DFT results

Q: What does r2SCAN with HSE06's shift give for a-Ge24Se54Te22 (remark: a learned potential made the glass)?
A: The refractive index (1550 nm) is 2.842.

Task: estimate the r2SCAN with HSE06's shift result for a-As39S40Se21 (remark: a learned potential made the glass).
Answer: refractive index (1550 nm) 2.549

Task: estimate the r2SCAN with HSE06's shift result for a-Si38Ge30Te32 (remark: a learned potential made the glass).
Answer: refractive index (1550 nm) 4.093

Q: What does r2SCAN with HSE06's shift give for a-Sb5Se90Te5 (remark: a learned potential made the glass)?
A: The refractive index (1550 nm) is 2.922.

Task: estimate the r2SCAN with HSE06's shift result for a-Sb31Ge20S49 (remark: a learned potential made the glass).
Answer: refractive index (1550 nm) 3.260

Q: What does r2SCAN with HSE06's shift give for a-Sb55Ge7Se38 (remark: a learned potential made the glass)?
A: The refractive index (1550 nm) is 4.557.

Q: What does r2SCAN with HSE06's shift give for a-As19Te81?
A: The refractive index (1550 nm) is 4.679.

Task: estimate the r2SCAN with HSE06's shift result for a-Ge22Se48Te30 (remark: a learned potential made the glass).
Answer: refractive index (1550 nm) 3.095

Task: estimate the r2SCAN with HSE06's shift result for a-Ge28Sb27Te23Se22 (remark: a learned potential made the glass).
Answer: refractive index (1550 nm) 4.713

Q: What does r2SCAN with HSE06's shift give for a-As27Ge5Se68 (remark: a learned potential made the glass)?
A: The refractive index (1550 nm) is 2.729.

Task: estimate the r2SCAN with HSE06's shift result for a-As16P5Se79 (remark: a learned potential made the glass).
Answer: refractive index (1550 nm) 2.744

Task: estimate the r2SCAN with HSE06's shift result for a-Ga16Se52Te32 (remark: a learned potential made the glass).
Answer: refractive index (1550 nm) 3.670